crystal & space group & method & volume [Å³ per atom] \\
\hline
TiMo2Pt & P4_2/mmc & PET-MAD-S 1.6 (machine-learned potential) & 15.6 \\
TiNb2CN2 & P-6m2 & SevenNet-0 (machine-learned potential) & 11.0 \\